- Ag2HgGeSe3S [Cm]: r²SCAN+rVV10 total spin moment 0.00 μB/formula unit
- EuRh2Zn10 [Cmcm]: PBE+U (remark: another spin order may be lower) total spin moment 7.29 μB/formula unit